Task: estimate the PBEsol result for tetragonal VMoO5 (space group I4mm, #107).
Answer: unit-cell volume (14 atoms) 228.0 Å³